DFT results

crystal, symmetry, theory, cell volume per atom [Å3/atom]
C₉H₁₄GdN₃O₁₀, P1̄, r2SCAN+rVV10, 9.2